r2SCAN predicts that orthorhombic ScBaF5 in #71 has an electron effective mass of 4.10 m_e. r2SCAN predicts that orthorhombic RbHSeO4 in #19 has an electron effective mass of 0.65 m_e. r2SCAN gives tetragonal Ga3Fr in #119 an electron effective mass of 0.14 m_e. r2SCAN gives KSrOsO4 in I4mm an electron effective mass of 0.79 m_e. r2SCAN predicts that tetragonal YbHCl in #129 has an electron effective mass of 0.59 m_e. r2SCAN+U gives orthorhombic Pu2CoCuO8 in #65 an electron effective mass of 4.30 m_e. r2SCAN-L gives monoclinic Nb2Mg3S8 in #12 an electron effective mass of 2.21 m_e. BEEF-vdW gives monoclinic RhNa2SbSe4 in #11 (2:2 superlattice) (remark: doubtful: the gap is so narrow that the bands may be inverted) an electron effective mass of 0.50 m_e.